Simulation summary

Formula	Space group	Theory	Average static dielectric constant	Average polar optical phonon energy ħω_po [meV]	⟨ħω_ph⟩ [meV]
BaPd<sub>2</sub>S<sub>4</sub>	P2<sub>1</sub>/m	r2SCAN	14.4	15	26
olivine-type Ca<sub>2</sub>GeO<sub>4</sub>	-	r2SCAN	7.8	66	44
BaSb<sub>2</sub>O<sub>6</sub>	P-31m	r2SCAN	9.1	49	46
alpha-AgGaO2	R-3m	r2SCAN	10.4	64	41